- KNaV2O6 (C2/c): r²SCAN ρ 2.91 g cm⁻³, energy above the lowest-energy combination of other phases -13 meV/atom, cohesive energy Ec 5.37 eV atom⁻¹
- Pb2HfTiO6 (No. 107): r²SCAN volume 13 Å³/atom
- Gd4W4Os11 (No. 166): r²SCAN ρ 17.74 g cm⁻³, energy above the lowest-energy combination of other phases 117 meV/atom, cohesive energy Ec 7.28 eV atom⁻¹, Fermi-level density of states 0.76 per eV per atom
- KPbNbTcO6 (No. 216): HSE06 formation energy -2.0 eV atom⁻¹
- Zr2Al (No. 139): GGA-PBEsol magnetization M 0.0 Bohr magnetons per atom
- cubic strontium difluoride (No. 225), at 5 GPa: GGA-PBE hole conductivity effective mass (directional harmonic mean) 2.174 m0
- AgBiSnS3 (Pmc21): r²SCAN magnetization M 0.0 Bohr magnetons per atom
- NbTiO4 (No. 65), (100) face, 13.2 Å film: GGA-PBE computed band gap 0.0 eV